DFT results

1. SnTiSe4 in P3m1: DFT-LDA cell volume (6 atoms) 138.3 Å³
2. ordered Cd0.75Zn0.25Te in Pmc21: PET-OMAD-S (machine-learned potential) cell volume (16 atoms) 521.3 Å³
3. GeI4 in I-42m: rev-vdW-DF2 cell volume (10 atoms) 431.2 Å³
4. Ga3SbAs2 in P3m1: DFT-LDA cell volume (6 atoms) 144.6 Å³